Simulation summary

Task: estimate the r²SCAN result for nitratine (NNaO$_3$) (R$\bar{3}$c, No. 167) (P = 2.5 GPa).
Answer: relative volume variation -6.181 %

Q: What does PBEsol give for AlBaGeH (P3m1, No. 156) (P = 4 GPa)?
A: The relative volume variation is -6.979 %.

Task: estimate the PBEsol result for OsO2 (P42/mnm) (at 10 GPa).
Answer: relative volume variation -3.040 %

Task: estimate the PBEsol result for tetragonal PdO (P42/mmc) (at 10 GPa).
Answer: relative volume variation -4.985 %